Computed values

r2SCAN+U predicts that NaTiSi$_2$O$_6$ in #2 has a rms displacement at 298 K (Si, a) of 0.061 Å, a rms displacement at 298 K (Si, b) of 0.065 Å, a rms displacement at 298 K (Si, c) of 0.065 Å, a rms displacement at 298 K (O, a) of 0.081 Å, a rms displacement at 298 K (O, b) of 0.083 Å and a rms displacement at 298 K (O, c) of 0.084 Å.
r2SCAN+rVV10 predicts that amorphous Ga62Zn38 oxide (remark: a learned potential made the glass; this method failed its lab check; its conductivities tend to be low) has a Allen-Feldman thermal conductivity (600 K) of 0.896 W/(m K).